Computed values

| compound | space group | method | result |
|---|---|---|---|
| iron(III) iodide | R3̄, No. 148 | vdW-DF-cx | volume of the conventional unit cell (hexagonal axes, Z = 6) 776.1 Å³; volume per atom 32.34 Å³ |
| Nd₆Ni₂Si₃ | Pm, No. 6 | PBE | volume of the conventional unit cell (22 atoms) 539.0 Å³ |
| SnGeSSe | P2₁/m, No. 11 | rev-vdW-DF2 | volume of the conventional unit cell 193.6 Å³; number of formula units Z 2 |
| AlB2 | P6/mmm | r2SCAN | volume of the conventional unit cell 25.35 Å³; number of formula units Z 1; volume per atom 8.450 Å³ |
| Mn₆InGaC₂ | P4/mmm, No. 123 | SevenNet-0 (machine-learned potential) | volume of the conventional unit cell 116.5 Å³; number of formula units Z 1; volume per atom 11.65 Å³ |
| MgCdSeTe | Pmm2, No. 25 | PET-OMat-S (machine-learned potential) | volume of the conventional unit cell 127.0 Å³; number of formula units Z 1; volume per atom 31.74 Å³ |
| BaAg₃Sn | I4mm, No. 107 | PBEsol | volume of the conventional unit cell 251.0 Å³; number of atoms in the cell 10; volume per atom 25.10 Å³ |
| Nb2NiPtSi4 | P-4m2 | PBEsol | volume of the conventional unit cell 114.2 Å³; number of formula units Z 1; volume per atom 14.27 Å³ |